Calculated properties

Calculations on Y5P4Se [C2/m] with DFT (r2SCAN) yield a density of electronic states at εF of 0.18 per eV per atom.
Calculations on U3ZrC4 [P2/c] with DFT (r2SCAN) yield a density of electronic states at εF of 0.70 per eV per atom.
With DFT (r2SCAN), we obtain for CaAu8Ga4 [I4/mmm] a density of electronic states at εF of 0.32 per eV per atom.
Calculations on Y2PdPt9 [P4/mmm] with DFT (r2SCAN) yield a density of electronic states at εF of 0.99 per eV per atom.